| compound | space group | functional | n-type zT_max at 600 K with κ_lat extrapolated from 300 K |
|---|---|---|---|
| AsCuNa2 | No. 63 | derived from AMSET without the carriers' screening of phonons (r2SCAN's bands fitted to HSE06's, with spin-orbit coupling), and from the phonons' Boltzmann equation (r2SCAN+rVV10) | 0.594 |